- LiAlTe2 (I-42d): DFT (r2SCAN) shear modulus 15 GPa, Young's modulus 38 GPa
- CaNiO2 (P4/mmm), at 4 GPa: AM05 density of states within about 0.2 eV of the Fermi level 0.660 states/eV per atom, mean Fermi velocity 2.478 10⁵ m/s, spin polarisation near the Fermi level -54.13 %, largest spin moment on one atom 0.392 μB
- monoclinic ordered Ga0.5Al1.5O3 (Cm): hybrid DFT (HSE06) volume 10 Å³/atom
- orthorhombic Ag2SnTe2S (Cmc2_1): r2SCAN+rVV10 energy of the cheapest swap of two unlike atoms 1.23 eV